Computed values

- Cu2Ta4O11 (space group C2/c): r2SCAN average Bader volume of Cu 16.2 Å^3, average Bader volume of Ta 8.9 Å^3, average Bader volume of O 12.8 Å^3
- Lu₃TlC (space group Pm3̄m): r2SCAN electronic DOS at the Fermi energy 0.054 per eV per atom
- amorphous Hf56Zr19Ta16Al9 oxide: r²SCAN with HSE06's shift (remark: a learned potential made the glass) computed Tauc-plot optical bandgap 4.962 eV, refractive index (633 nm) 2.103
- BiVO₄ (space group Pbcn), bismuth vacancy (Vac_Bi): r²SCAN with HSE06 band edges (remark: further charges may be stable) zero-phonon line energy E_ZPL for capture of an electron by the defect with charge +1 2.47 eV, dFC (electron capture, initial charge state +1) 1.82 eV
- Ag2HgSiSe2S2 (space group Fmm2): r2SCAN electron DOS effective mass 0.14 m_0, conduction-band effective DOS at 300 K 1.4e+18 per cm³, energy of the next conduction band above the lowest one 2.21 eV, valence-band hole effective mass 0.84 m_0, effective hole mass for density of states calculations 1.4 m_0, effective valence band density of states (300 K) 4e+19 per cm³
- D022-ordered CrNi₃: r2SCAN electronic DOS at the Fermi energy 1.00 per eV per atom
- CoSi(BO₃)₂ (space group R3̄), at 600 K: r²SCAN+U size of cubic forces relative to harmonic forces in per cent for classical thermal motion 15, four-phonon percentage of the total scattering rate of heat-carrying phonons 9, percentage contribution of tunneling to thermal conductivity 6
- MnRhPtCu (space group Pmmm): r2SCAN net magnetization 0.00 Bohr magnetons per atom
- GdAgSi (space group P6̄2m): HSE06 computed VBM–CBM gap 0.00 eV
- Sr₂FeO₃Br (space group P4/nmm), at 600 K: r²SCAN+U+rVV10 phonon thermal conductivity (κph) 2.1 W/mK, lattice thermal conductivity κl in the absence of isotopic disorder 2.1 W/mK, phonon thermal conductivity κph in grains of size 100 nm 1.8 W/mK, lattice thermal diffusivity 0.86 mm²/s, heat capacity at constant volume (Cv) 2.38 MJ/(m³ K), anharmonic phonon line width in % of frequency (heat-capacity-weighted average) 6.5
- Hf3NiCu2 (space group Cmmm): r2SCAN volume magnetization μ0M 0.085 T, spin polarization P at the Fermi energy 12 %
- EuYbI₄ (space group P2/m): HSE06 computed smallest direct gap 2.81 eV
- LiAm(CN₂)₂ (space group P2₁/m): r2SCAN volume magnetization μ0M 0.72 T
- SrLaAuTe₂Se (space group Cmcm): r²SCAN + SOC (remark: The undoped crystal's own electrons and holes change the coefficient by 10 μV/K or more up to 10¹⁸ per cm³ at 900 K, and the second set's often at heavier doping and lower temperature too. Those values hang on the gap, and on giving electrons and holes the same relaxation time. r2SCAN usually makes a gap too narrow) intrinsic Seebeck coefficient along the a axis at 600 K -234 μV K⁻¹, intrinsic Seebeck coefficient along the a axis at 900 K -209 μV K⁻¹, intrinsic Seebeck coefficient along the b axis at 600 K 22 μV K⁻¹, intrinsic Seebeck coefficient along the b axis at 900 K 112 μV K⁻¹, Seebeck coefficient along c at zero doping and T = 600 K -370 μV K⁻¹, Seebeck coefficient along c at zero doping and T = 900 K -278 μV K⁻¹
- LaTcSiN (space group P4/nmm): r2SCAN Tc quadrupolar coupling constant CQ (absolute value) 22.4 MHz, highest-frequency Tc NQR line 3.73 MHz, main component Vzz of the EFG tensor at Si -0.49 ×10²¹ V/m², (Vxx − Vyy)/Vzz at the Si site 0.00, main component Vzz of the EFG tensor at N -0.18 ×10²¹ V/m², (Vxx − Vyy)/Vzz at the N site 0.00
- KAtO3 (space group R3m): r2SCAN computed smallest direct gap 1.66 eV, computed band gap with SOC 0.55 eV, computed smallest direct gap including spin–orbit coupling (SOC) 0.55 eV